NaCuO2 (No. 63) by r2SCAN+U -> unit cell volume (16 atoms) 184.6 Å³
RbZnInBr6 (No. 149) by DFT-r2SCAN -> unit cell volume 316.1 Å³, number of atoms in the cell 9
SbF3 (Pm-3m) by DFT-r2SCAN -> conventional cell volume 85.00 Å³, number of formula units Z 1
Pt2GeSi (No. 11) by DFT-PBE -> unit-cell volume 128.8 Å³, number of formula units Z 2
NaSrRhF6 (No. 149) by AM05 -> volume of the unit cell (9 atoms) 137.7 Å³
Mg5Ag6In (No. 71) by DFT-HSE06 -> unit cell volume (Z = 2) 446.7 Å³
3R-MoS2 (No. 160) by r2SCAN+D3(BJ) -> conventional cell volume (hexagonal axes, Z = 3) 160.3 Å³
Cu2ZnAl2 (No. 59) by r2SCAN+rVV10 -> unit cell volume (10 atoms) 142.6 Å³
Sc3PS2 (No. 12) by DFT-r2SCAN -> volume of the unit cell (12 atoms) 217.1 Å³, volume per atom 18.09 Å³
CaYCuS3 (C2/m) by r2SCAN+D3(BJ)-ATM -> unit cell volume 495.3 Å³, number of atoms in the cell 24
Zr2Rh3Sn3 (No. 193) by DFT-PBE -> conventional cell volume 317.0 Å³, number of atoms in the cell 16
Pb4SSe2Te (No. 25) by PET-OMat-S (machine-learned potential) -> conventional cell volume 249.3 Å³, number of formula units Z 1
ZrCoNi4 (No. 216) by DFT-r2SCAN -> conventional cell volume (24 atoms) 297.1 Å³, volume per atom 12.38 Å³
MgPbSn4Se5S (No. 6) by DFT-r2SCAN -> conventional cell volume 324.3 Å³, number of formula units Z 1
γ-H2CdO2 by PBE+D3(BJ) -> unit-cell volume (20 atoms) 202.0 Å³
MgGa2O4 (No. 160) by DFT-r2SCAN -> unit cell volume (hexagonal axes, Z = 6) 431.8 Å³
LaY2Pd2AgIn3 (No. 38) by DFT-r2SCAN -> volume of the unit cell (18 atoms) 414.9 Å³
Zn2PO4 (P-1) by DFT-r2SCAN -> conventional cell volume 203.8 Å³, number of atoms in the cell 14
LaCoZn (No. 189) by r2SCAN+rVV10 -> volume of the conventional unit cell (9 atoms) 168.6 Å³
VReBr6 (No. 148) by r2SCAN+U -> unit cell volume (hexagonal axes) 637.2 Å³, number of formula units Z 3, volume per atom 26.55 Å³
HfNb2Fe (No. 63) by DFT-r2SCAN -> unit-cell volume 277.4 Å³, number of atoms in the cell 16
Ag7AuSn (No. 44) by DFT-r2SCAN -> unit cell volume (18 atoms) 323.2 Å³
BaZrNbSe5 (P-1) by DFT-r2SCAN -> unit cell volume 1874 Å³, number of formula units Z 8
zinc-blende ZnS (No. 216) by DFT (LDA) -> cell volume V (8 atoms) 149.6 Å³
YbSiBr6 (No. 147) by r2SCAN+rVV10 -> unit cell volume (Z = 10) 2854 Å³
2H-NbTe2 by r2SCAN+rVV10 -> unit cell volume (6 atoms) 164.7 Å³
CsFeSe2 (Ima2) by DFT-r2SCAN -> unit cell volume (Z = 4) 516.5 Å³
NbWS2Se2 (No. 6) by rev-vdW-DF2 -> unit cell volume (12 atoms) 238.9 Å³
Na2AgAs (No. 63) by PET-MAD-S 1.6 (machine-learned potential) -> cell volume 363.4 Å³, number of atoms in the cell 16
ZnGaF5 (Immm) by MACE-MPA-0 (machine-learned potential) -> conventional cell volume (14 atoms) 183.7 Å³
Sn2Se3 (No. 12) by vdW-DF-cx -> volume of the unit cell (10 atoms) 254.0 Å³
nantokite (CuCl) by DFT-PBEsol -> unit cell volume (8 atoms) 148.5 Å³